Calculated properties

According to r²SCAN, K3NaMg2F9 in P-3m1 has a nearest-neighbour Mg–F distance of 1.96 Å, a nearest-neighbour Na–F distance of 2.19 Å and a nearest-neighbour K–F distance of 2.87 Å.
At the r²SCAN level, K2MgGeSe4 in I-42m (+2.4% biaxial strain in the (110) plane) shows a ΔE vs. the undeformed cell of 5.429 meV per atom and an average in-plane normal stress (+ tensile, − compressive) of 1.290 GPa.
According to optB86b-vdW, Ag3RuS8 in P2/m has a formation energy from the elements of -0.18 eV/atom.
At the r²SCAN+rVV10 level, In2S3(001) [I41/amd] on ZnO(11-20) [P63mc] shows an ideal work of separation of 1.31 J m-2, a minimum atom–atom distance between film and substrate of 2.14 Å and an interface dipole potential step ΔV of -0.300 eV.
According to r²SCAN with spin–orbit coupling, AgCu2NbSe4 in P-42m has an intrinsic electrical conductivity divided by the relaxation time at 900 K of 0.0014 ×10¹⁸ per Ω m s.
According to r²SCAN, CaNiIn2 in Cmcm has an In rms displacement from equilibrium along a, ⟨u_a²⟩^(1/2), at 298 K of 0.092 Å, an rms vibrational amplitude of In in the b direction at 298 K of 0.103 Å and an rms thermal displacement of In atoms parallel to c at 298 K of 0.085 Å.
At the r²SCAN with spin–orbit coupling level, C14H15NO2 in Aea2 shows a r2SCAN+SOC band gap of 2.66 eV.
At the r²SCAN+U level, BaSr7Mn2Ti6O24 in Amm2 shows a B0 of 181 GPa.
At the PET-OMAD-S (machine-learned potential) level, CaIrZn in Imma shows a formation energy from the elements of -0.44 eV/atom.
At the r²SCAN level, Ca2Ni9Ga in Cmmm shows a zz component of the Ca electric-field-gradient tensor in its principal axis system of 2.79 ×10²¹ V/m², an electric field gradient asymmetry η at the calcium nucleus of 0.27, a magnitude of the Ca quadrupole coupling constant of 2.75 MHz, a highest ν_NQR(Ca) of 0.586 MHz, a zz component of the Ga electric-field-gradient tensor in its principal axis system of 9.25 ×10²¹ V/m² and an electric field gradient asymmetry η at the gallium nucleus of 0.74.
At the r²SCAN level, NbRh2Pt6 in C2/m shows a zz component of the Nb electric-field-gradient tensor in its principal axis system of 0.58 ×10²¹ V/m², an electric field gradient asymmetry η at the niobium nucleus of 0.89, a magnitude of the Nb quadrupole coupling constant of 4.45 MHz, a highest ν_NQR(Nb) of 0.692 MHz and a zz component of the Rh electric-field-gradient tensor in its principal axis system of 1.78 ×10²¹ V/m².
According to r²SCAN, Sr2AuGe2 in C2/m has a number of 5d electrons per gold atom in filled states of 9.7, a normalized first moment of the occupied Au 5d projected density of states about EF of -4.79 eV, a number of 4s electrons per germanium atom in filled states of 1.6, a normalized first moment of the occupied Ge 4s projected density of states about EF of -8.21 eV, a number of 4p electrons per germanium atom in filled states of 3.6 and a normalized first moment of the occupied Ge 4p projected density of states about EF of -2.08 eV.
According to rVV10, NbReMo2Se8 in Pmm2 has a V/N of 21.4 A^3/atom.
According to r²SCAN, TmFe4Ge2 in Pnnm has a g(EF) of 0.44 per eV per atom.
According to r²SCAN, K2SrCaF6 in P21/c has an electron effective mass at 12° from the normal to the ab plane of 0.56 m₀ and a me* perpendicular to that axis of 0.57 m₀.
According to HSE06 with spin–orbit coupling, negative charge carriers (e⁻) in NaCl-type CsH has a maximum S²σ/τ at room temperature of 11 ×10¹⁰ W/(m K² s), a maximum S²σ/τ at 600 K of 31 ×10¹⁰ W/(m K² s) and a maximum S²σ/τ at 900 K of 56 ×10¹⁰ W/(m K² s).